Computed values

Cu₂O₅Pt (#15)
functional: r²SCAN
stiffness matrix element C46: 1.3 GPa

B₂CaCeO₆ (#148)
functional: HSE06
computed smallest direct band-gap energy Eg,dir: 3.65 eV
computed Eg (with SOC): 3.56 eV

Ca₅In₂Sb₆ (#55)
functional: r2SCAN+rVV10
B0: 41 GPa
experiment: bulk modulus 38.2 GPa (speed of sound)

Fe₂NbO₉Sr₃ (#164), neutral Oᵢ center, supercell of 45 atoms
functional: HSE06
electronic DOS in a window of about ±0.4 eV centered on the Fermi energy: 0.080 states/eV per atom
DOS spin polarization near EF: 100 %
total spin moment ms of the cell: 27 μ_B
highest spin magnetic moment among all atomic sites: 3.976 μ_B

K6I5Br (C2/m)
functional: r2SCAN+rVV10
DOS effective mass md* of the conduction band: 0.34 m₀
effective density of states for electrons at T = 300 K: 5.1e+18 cm⁻³
energy separation between the two lowest conduction bands: 1.32 eV
mh*: 2.7 m₀
valence-band density-of-states effective mass: 4.3 m₀
effective density of states in the valence band at 300 K: 2.2e+20 cm⁻³

ThCr2Si2-type As₂BaRh₂ (#139)
functional: r²SCAN
density of electronic states at εF: 0.65 per eV per atom

IrSnYb (#189)
functional: r²SCAN
5d-projected local density of states at the Fermi level per eV per ytterbium atom: 0.27
4f-projected local density of states at the Fermi level per eV per ytterbium atom: 1.48
5d-projected local density of states at the Fermi level per eV per iridium atom: 0.47
5s-projected local density of states at the Fermi level per eV per tin atom: 0.031
5p-projected local density of states at the Fermi level per eV per tin atom: 0.44

Cs3CaCu2F9 (C2)
functional: r2SCAN+U
E above hull: 24 meV/atom
crystal density: 4.92 g/cm3

CaNi4As2 (P42/mnm), (201) surface, no spin
functional: r²SCAN
workfunction: 4.0 eV

AgAuBaSeSiTe₃ (#1)
functional: r²SCAN
atomic volume: 32 A^3/atom

Au₄Cd₃Ti₂ (#164)
functional: LAK
electronic DOS in a window of about ±0.2 eV centered on the Fermi energy: 0.609 states/eV per atom

Ba3Mg2In (Cmmm)
functional: r²SCAN
electric field gradient Vzz at Mg: -0.22 ×10²¹ V/m²
asymmetry parameter of the electric field gradient at Mg: 0.92
size of the Mg NMR quadrupolar coupling CQ: 1.05 MHz
highest Mg NQR frequency: 0.281 MHz
electric field gradient Vzz at In: 4.40 ×10²¹ V/m²
asymmetry parameter of the electric field gradient at In: 0.39

Rb2NaAl6F21 (C2), interstitial F
functional: r2SCAN with HSE06 band edges
remark: By its imaginary polar vibration the perfect crystal would distort at 0 K, and these numbers are for the undistorted form
ZPL (e⁻ capture at q = 0): 5.07 eV
relaxation energy for electron capture in charge state 0: 2.05 eV
emission peak energy for radiative electron capture in charge state 0: 3.02 eV
spectral width of the emission at T = 300 K (e⁻ capture, initial q = 0): 0.91 eV

MgAgCl3 (P-31m), -1.2% biaxial strain in the (11-20) plane
functional: HSE06
computed energy band gap: 4.6 eV

Nd(C₄H₁₀O₄)Cl₃·6H₂O (#2)
functional: r2SCAN+D4
modulus of rigidity: 11 GPa
modulus of elasticity: 29 GPa

AlCo₄Fe₃ (#123)
functional: r²SCAN
crystal density: 7.81 g/cm3
signed distance to the hull of all other phases (positive above): -2 meV/atom
cohesion energy: 4.87 eV per atom
Fermi-level density of states: 0.18 per eV per atom